| Crystal | Space group | Method | Remark | Result |
|---|---|---|---|---|
| pyrite-type platinum diphosphide | #205 | r2SCAN meta-GGA | - | unit-cell volume (Z = 4) 187.4 Å³; volume per atom 15.62 Å³ |
| C3 I2 O3 Os1 | #12 | r2SCAN+D3 | - | unit cell volume 790.6 Å³; number of formula units Z 4; volume per atom 21.96 Å³ |
| Ge1 Se2 Sn1 | #8 | MACE-MPA-0 (machine-learned potential) | doubtful: it relaxed to a cell whose proportions differ from the given one's by over 8% | cell volume 200.3 Å³; number of formula units Z 2 |
| Cu2 O4 Y1 | #15 | r2SCAN meta-GGA | - | unit-cell volume (Z = 4) 303.5 Å³ |
| cadmium sulfide | #36 | DFT-LDA | - | unit cell volume 193.7 Å³; number of formula units Z 4 |
| Cl3 Hg1 Tl1 | #62 | HSE06 hybrid DFT | - | conventional cell volume 633.0 Å³; number of atoms in the cell 20; volume per atom 31.65 Å³ |
| F7 Rb1 Y2 | #227 | DFT (PBE) | - | cell volume 1368 Å³; number of atoms in the cell 80 |
| Cl3 F1 | #36 | rVV10 | - | unit cell volume 373.0 Å³; number of atoms in the cell 16; volume per atom 23.31 Å³ |
| C1 Ga1 Mn1 Zr1 | #187 | DFT (PBEsol) | - | conventional cell volume (8 atoms) 108.1 Å³; volume per atom 13.51 Å³ |
| Al1 Hf2 | #194 | rev-vdW-DF2 | - | volume of the conventional unit cell 118.6 Å³; number of atoms in the cell 6 |
| Hf2TiNiSi4 | Pm | r2SCAN meta-GGA | - | conventional cell volume 125.0 Å³; number of formula units Z 1 |
| Ga1 N4 Y3 | #115 | DFT (PBEsol) | - | volume of the unit cell 128.3 Å³; number of formula units Z 1; volume per atom 16.04 Å³ |
| Al2 As1 P1 | #31 | SCAN | - | unit cell volume 172.6 Å³; number of formula units Z 2 |
| titanium ditelluride | #8 | r2SCAN+D3(BJ) | - | volume of the unit cell 165.5 Å³; number of formula units Z 2 |
| Ga1 Mo1 O5 Zn2 | #194 | r2SCAN+U | - | volume of the conventional unit cell (18 atoms) 207.4 Å³ |
| La2 Ru1 Se1 | #123 | DFT (PBEsol) | - | volume of the unit cell 102.6 Å³; number of atoms in the cell 4 |
| Nb1 O6 Ti1 Y1 | #163 | r2SCAN meta-GGA | - | unit cell volume 223.6 Å³; number of atoms in the cell 18 |
| SrMgPt2Si2 | P-3m1 | r2SCAN meta-GGA | - | cell volume V 115.3 Å³; number of formula units Z 1; volume per atom 19.22 Å³ |
| TiSn2 | Fddd | PET-OMAD-S (machine-learned potential) | - | conventional cell volume 489.2 Å³; number of formula units Z 8 |
| Pt7InSi2 | I4/mmm | r2SCAN meta-GGA | - | conventional cell volume 314.8 Å³; number of formula units Z 2 |
| thionyl fluoride | #14 | r2SCAN+rVV10 | - | conventional cell volume (32 atoms) 475.5 Å³ |
| Ba2 Br1 Cl1 H2 O2 | #156 | AM05 | - | cell volume V (8 atoms) 181.2 Å³ |
| Ga1 Sn1 Y1 | #189 | DFT-LDA | - | volume of the unit cell 196.1 Å³; number of atoms in the cell 9; volume per atom 21.79 Å³ |
| Co1 Ga5 La1 Ni1 | #44 | SOGGA | - | cell volume V (Z = 2) 260.1 Å³ |
| Nb4GaC2Sb | P-6m2 | r2SCAN meta-GGA | - | volume of the conventional unit cell (8 atoms) 121.5 Å³ |
| Ba1 Li1 N3 Np1 | #63 | r2SCAN meta-GGA | - | volume of the unit cell 355.4 Å³; number of formula units Z 4 |
| Li1 Sb2 Th1 | #129 | optB86b-vdW | - | unit cell volume (Z = 2) 203.4 Å³; volume per atom 25.42 Å³ |
| Cl2 Fe2 O7 P2 | #147 | r2SCAN+U | - | unit cell volume (13 atoms) 289.1 Å³; volume per atom 22.24 Å³ |
| Fe2 Mn1 Ni1 | #123 | r2SCAN+rVV10 | doubtful | unit cell volume 48.13 Å³; number of atoms in the cell 4 |
| B2 Ba1 Ir2 | #70 | HSE12s | - | cell volume V 632.7 Å³; number of formula units Z 8 |
| thallium(I) hydroxide | #4 | r2SCAN+rVV10 | - | volume of the unit cell (Z = 2) 95.34 Å³ |
| ordered Mg0.75Zn0.25O | #8 | DFT (PBE) | - | cell volume V (16 atoms) 195.6 Å³ |